Simulation summary

crystal	symmetry	functional	result
trigonal copper iridium telluride (CuIrTe2)	P-3m1	GGA-PBEsol	volume of the unit cell (4 atoms) 80.04 Å³; volume per atom 20.01 Å³
triclinic LaY5Sb4As2	P1	GGA-PBEsol	unit cell volume 333.0 Å³; number of atoms in the cell 12